Formula, Symmetry, Case, Theory, Result
Ca2RhPt3, "R-3m, #166", +4.5% [1-100]/[0001] shear strain, DFT-r2SCAN, mean distance to the nearest neighbour 2.807 Å; shortest distance from Ca to its first shell of neighbours 3.099 Å; longest distance from Ca to its first shell of neighbours 3.306 Å
Hf2Si0.75Ni0.25, "I4/mcm, #140", disordered solid solution, DFT-r2SCAN, volume 18.4 Å³/atom
MnCo2InC, "P4/mmm, #123", -, DFT-r2SCAN, volume 12.1 Å³/atom
HfFeGe, "P-62m, #189", -, DFT-r2SCAN, density 10.91 g/cm³; energy above competing phases 21 meV/atom; cohesive energy 5.51 eV/atom
ordered PtHg0.2Zn0.8, "P4/m, #83", -, DFT-r2SCAN, phonon-limited resistivity at 300 K along the best direction in r2SCAN 3.49 μΩ cm; ratio of the highest to the lowest resistivity by direction in r2SCAN 1.62; phonon-limited resistivity at 77 K by Ziman's formula 0.94 μΩ cm; rise of the phonon-limited resistivity with temperature at 300 K in r2SCAN 0.347 % per K; Drude lifetime of the electrons at 300 K in r2SCAN 23.3 fs; plasma energy in r2SCAN 6.70 eV
Ba2TaNbO6, "Fm-3m, #225", -, DFT-r2SCAN, hydrostatic bulk modulus 182 GPa
Mn2MoO6, "P4_2/mnm, #136", -, r2SCAN+U, largest atomic moment 3.21 μB; magnetisation 1.00 T; size of the spin polarisation at Fermi level 100 %; lead of parallel spins over the best other order 34.9 meV per magnetic atom
BTe, "Fmm2, #42", -, HSE06+D3, lowest optical phonon at the zone centre (negative if imaginary) 88.12 cm⁻¹